GGA-PBE predicts that In$_3$GaBN$_5$ [R3m] has a conventional cell volume (hexagonal axes) of 396.8 Å³ and a number of atoms in the cell of 30. r2SCAN+rVV10 predicts that LiMg$_7$Te$_7$Cl [P$\bar{4}$] has a unit cell volume (Z = 4) of 2072 Å³ and a volume per atom of 32.38 Å³. r²SCAN predicts that Al$_3$O$_4$(OH) [C2] has a unit cell volume of 286.9 Å³, a number of formula units Z of 4 and a volume per atom of 7.970 Å³. optB86b-vdW predicts that BiS [P-3m1] has a conventional cell volume of 328.4 Å³ and a number of atoms in the cell of 12.